Simulation summary

crystal	symmetry	functional	energy above hull [meV/atom]	cohesive energy [eV/atom]	states at Fermi level [per eV per atom]	unenhanced Sommerfeld coefficient [mJ/(mol K²)]	density [g/cm³]
monoclinic Mn₆Ge₅	C2/m	DFT (r2SCAN)	64	3.63	0.45	11.7	7.02